Calculated properties

rhombohedral TlAgO2 (No. 166) by r²SCAN → density of states at the Fermi level 0.13 per eV per atom
orthorhombic PbIn2S4 (No. 62) by r²SCAN → rms vibrational amplitude of Pb in the a direction at 298 K 0.143 Å, b-axis RMS displacement of Pb at 298 K 0.136 Å, rms displacement of Pb along c at 298 K 0.133 Å, rms vibrational amplitude of In in the a direction at 298 K 0.112 Å, b-axis RMS displacement of In at 298 K 0.096 Å, rms displacement of In along c at 298 K 0.101 Å